First-principles data

When KNi$_{3}$S$_{3}$ (P6$_{3}$/m, #176) is calculated with r2SCAN+rVV10, the volume of the unit cell (14 atoms) is 249.2 Å³.
When Ca$_{3}$SeTe$_{2}$ (Immm, #71) is calculated with PET-MAD-S 1.6 (machine-learned potential), the cell volume V is 364.7 Å³, the number of atoms in the cell is 12 and the volume per atom is 30.39 Å³.
When LaZnAl (C2/m) is calculated with r2SCAN+D3(BJ), the unit cell volume (Z = 4) is 270.7 Å³ and the volume per atom is 22.56 Å³.
We ran r2SCAN+U on Na$_{4}$MnSbO$_{6}$ (P1, #1) and found that its volume of the unit cell is 137.4 Å³ and its number of atoms in the cell is 12.